DFT (r2SCAN) gives Ca2VN3 [C2/c, No. 15] a unit cell volume of 670.6 Å³ and a number of formula units Z of 8.
DFT (r2SCAN) gives CeAsS [P4/nmm, No. 129] a cell volume V of 134.9 Å³ and a number of formula units Z of 2.